First-principles data

Crystal	Symmetry	Functional	Result
As1 Cs2 Mg2 Sb1	P4mm	r2SCAN+rVV10 shifted to the HSE06 gap	refractive index at 589 nm (E ⊥ c) 3.10; n_c(589 nm) 2.94
C1 Cl2 Dy1 Gd1	P3m1	r2SCAN+rVV10 shifted to the HSE06 gap	refractive index at 589 nm (E ⊥ c) 2.42; n_c(589 nm) 2.57
Li1 Mn2 Na3 O6	C2/m	r2SCAN+U shifted to the HSE06 gap	refractive index (589 nm, nearly ⊥ ab plane) 2.09; 589 nm refractive index along an indicatrix axis inclined at 3° to a 2.30; index of refraction along b at a wavelength of 589 nm 2.32
TlSc3(BO3)4	R32	r2SCAN shifted to the HSE06 gap	refractive index at 589 nm (E ⊥ c) 2.03; n_c(589 nm) 1.89